Calculations on PbSi₅Ge₆ (C222) with LDA yield a conventional cell volume (Z = 2) of 538.3 Å³.
Calculations on tantalum gallium carbide (Ta₃Ga₂C) (P4₁32) with r²SCAN yield a volume of the unit cell (Z = 4) of 347.3 Å³.
With GGA-PBEsol, we obtain for Li5Ge4 (Amm2) a cell volume V (Z = 2) of 281.3 Å³.
With r²SCAN, we obtain for Li₂CdSnSe₂Te₂ (C2) a cell volume (16 atoms) of 469.7 Å³.
Calculations on Cs₂K₂Cd₂Te₃Se (C2) with PET-OMAD-S (machine-learned potential) yield a cell volume (20 atoms) of 752.4 Å³.
With r²SCAN, we obtain for calcium aluminum tantalum sulfide (CaAl₂TaS₆) (P1̄) a cell volume (Z = 4) of 856.8 Å³.
Calculations on WN (P63/mmc) with MACE-MPA-0 (machine-learned potential) yield a volume of the conventional unit cell (4 atoms) of 39.77 Å³.
With GFN1-xTB (tight binding), we obtain for gallium aluminum arsenide (GaAl₅As₆) (Pmm2) a unit cell volume (Z = 1) of 264.4 Å³.